Calculated properties

[r2SCAN] Co2MoHfSi4 (Pmmm): density of states within about 0.2 eV of the Fermi energy = 0.504 states/eV per atom
[v2-sregTM] Nb4Ta5 (I4/mmm): density of states within about 0.2 eV of the Fermi energy = 1.393 states/eV per atom
[WC] LaYOs4 (F-43m): density of states within about 0.2 eV of the Fermi energy = 1.143 states/eV per atom
[r2SCAN] Cu2Ge (P4/nmm), (100) face, d_slab = 9.2 Å: density of states within about 0.2 eV of the Fermi energy = 0.466 states/eV per atom
[HSE06] Co4Al3Si (P4/mmm), at 5 GPa: density of states within about 0.2 eV of the Fermi energy = 0.134 states/eV per atom, spin polarization ratio near the Fermi energy = 28.87 %, largest local magnetic moment (spin contribution) = 0.973 μB
[optB86b-vdW] CsSnTe2 (I4/mcm): density of states within about 0.2 eV of the Fermi energy = 0.417 states/eV per atom
[PBEsol] antiperovskite Sc3InN (Pm-3m): density of states within about 0.2 eV of the Fermi energy = 0.463 states/eV per atom
[r2SCAN] CoAgTe4 (P2/m): density of states within about 0.2 eV of the Fermi energy = 0.394 states/eV per atom
[WC] Cu2AgAl (P4mm): density of states within about 0.2 eV of the Fermi energy = 0.266 states/eV per atom, average electron speed at the Fermi level = 10.99 10⁵ m/s
[LDA] CuNiRuTa (Pmmm), biaxial ε∥ = -0.8%, (001) plane: density of states within about 0.2 eV of the Fermi energy = 0.200 states/eV per atom, average electron speed at the Fermi level = 4.076 10⁵ m/s, E_strain = 2.446 meV/atom, average of the two in-plane principal stresses (tension taken as positive) = -3.754 GPa
[r2SCAN] Cd6Si2N (Fm-3m): density of states within about 0.2 eV of the Fermi energy = 0.331 states/eV per atom
[HSE06] CaCu2Sn (P4/mmm), on the lattice of CaPd2Sn: density of states within about 0.2 eV of the Fermi energy = 0.374 states/eV per atom, average electron speed at the Fermi level = 8.059 10⁵ m/s